Simulation summary

Li2SrSnS4 (space group I-42m) was studied in r²SCAN, where its unit cell volume (Z = 2) equals 358.7 Å³ and its volume per atom equals 22.42 Å³.